Within r2SCAN meta-GGA, Ag2AuSb (I4/mmm) is found to have a closest Ag–Ag contact distance of 2.96 angstrom and a closest Au–Sb contact distance of 2.96 angstrom. Within r2SCAN+U, monoclinic bismuth manganese scandium oxide Bi2MnScO6 (C2/c, No. 15) is found to have a shear elastic modulus of 60.8 GPa, a modulus of elasticity in tension of 151 GPa, a lateral contraction ratio ν of 0.24, a density of 7.80 g cm⁻³, a modulus of hydrostatic compression of 90.3 GPa and a universal anisotropy of 0.43.